According to DFT-r2SCAN, In2O (Cccm) has a volume of the unit cell (12 atoms) of 270.1 Å³ and a volume per atom of 22.51 Å³.

At the DFT-PBE level, WCrO6 (P4/mmm) shows a volume of the unit cell (Z = 1) of 104.9 Å³.